Simulation summary

OFR2 gives Sn3Ge2Si3 in P3m1 a cell volume of 204.6 Å³ and a number of formula units Z of 1.
r2SCAN gives KMgP in P4/nmm a unit cell volume (6 atoms) of 149.5 Å³.
r2SCAN gives Pb4SSe3 in P4/mmm a unit cell volume of 230.5 Å³, a number of formula units Z of 1 and a volume per atom of 28.82 Å³.
PBEsol predicts that CuIn3 in C2/m has a conventional cell volume (8 atoms) of 170.6 Å³.
r2SCAN predicts that Cr3SiB4 in Pmmm has a volume of the conventional unit cell of 66.80 Å³ and a number of formula units Z of 1.
SevenNet-l3i5 (machine-learned potential) gives Cu2HgSnSe4 in I-4 a conventional cell volume of 408.2 Å³ and a number of atoms in the cell of 16.
PBE+U predicts that Bi2SbNi3O9 in C2/m has a cell volume V of 760.2 Å³ and a number of formula units Z of 4.
HSE06+D3 predicts that AuAsTe in Pca2_1 has a unit cell volume of 308.1 Å³, a number of formula units Z of 4 and a volume per atom of 25.68 Å³.
TM gives InGaMo2O8 in P-3m1 a volume of the unit cell of 195.2 Å³ and a number of atoms in the cell of 12.
PBEsol predicts that Li4Ba4BiSb3 in I4mm has a volume of the conventional unit cell of 726.5 Å³, a number of formula units Z of 2 and a volume per atom of 30.27 Å³.
r2SCAN+rVV10 gives NiAs-type TiSb a unit cell volume (Z = 2) of 87.44 Å³.
TM predicts that LaMo2C2 in I4/mmm has a cell volume (10 atoms) of 150.0 Å³.
r2SCAN gives InGe in I-4m2 a unit cell volume (4 atoms) of 90.53 Å³ and a volume per atom of 22.63 Å³.
SevenNet-0+D3(BJ) (machine-learned potential) gives InGa3S4 in P3m1 a cell volume V of 181.0 Å³, a number of formula units Z of 1 and a volume per atom of 22.63 Å³.
LDA gives beta-In2Se3 in R-3m a unit cell volume (hexagonal axes) of 360.4 Å³, a number of atoms in the cell of 15 and a volume per atom of 24.03 Å³.
vdW-DF2 predicts that alpha-CdSO4 in Pmn2_1 has a unit cell volume (Z = 2) of 158.5 Å³ and a volume per atom of 13.21 Å³.
TM gives TaTiMoP3 in R3 a unit cell volume (hexagonal axes, Z = 3) of 267.9 Å³ and a volume per atom of 14.88 Å³.
r2SCAN+rVV10 predicts that Sr(ClO4)2 in P4/nnc has a volume of the unit cell of 356.0 Å³ and a number of formula units Z of 2.
r2SCAN predicts that Li6Ti2O7 in C2/c has a unit-cell volume (60 atoms) of 539.4 Å³.
r2SCAN+rVV10 predicts that Mg4TeSe3 in P-43m has a unit cell volume of 222.1 Å³ and a number of formula units Z of 1.
r2SCAN predicts that LaScPd2Ge2 in P-3m1 has a unit-cell volume (6 atoms) of 119.6 Å³.
LDA gives In2Bi2Te3 in R-3m a cell volume (hexagonal axes, 21 atoms) of 642.7 Å³.
LDA predicts that LiCaScF6 in P3 has a unit cell volume (9 atoms) of 89.64 Å³.
r2SCAN predicts that NaTl3Mo2O8 in P-3m1 has a unit cell volume of 248.6 Å³ and a number of atoms in the cell of 14.
AM05 predicts that AuZn3 in Pm-3m has a conventional cell volume of 58.23 Å³ and a number of atoms in the cell of 4.
LDA gives InGaN2 in P3m1 a unit cell volume of 52.73 Å³, a number of formula units Z of 1 and a volume per atom of 13.18 Å³.
r2SCAN predicts that Nb3GaSi in Cmmm has a volume of the conventional unit cell (20 atoms) of 326.0 Å³.
r2SCAN+U predicts that MnV3O6 in P1 has a conventional cell volume of 103.4 Å³ and a number of atoms in the cell of 10.
PET-MAD-S 1.6+D3(BJ) (machine-learned potential) predicts that AgCd2InS4 in I-42m has a volume of the conventional unit cell of 393.3 Å³, a number of atoms in the cell of 16 and a volume per atom of 24.58 Å³.
PET-OMat-S (machine-learned potential) gives Cd4Ga2O7 in P6_3/mmc a conventional cell volume of 372.6 Å³ and a number of formula units Z of 2.
GAM gives LiZr3 in Cmcm a cell volume V of 353.0 Å³ and a number of atoms in the cell of 16.
PBEsol gives InGa2AlS6 in R3 a volume of the unit cell (hexagonal axes, 30 atoms) of 559.9 Å³.